Computed values

compound  symmetry  method  result
AuNaSb  Pnma  r2SCAN  unit cell volume 283.4 Å³; number of formula units Z 4; volume per atom 23.62 Å³
PdPtFe₆  Cm  EAM (force field)  unit cell volume 590.3 Å³; number of formula units Z 6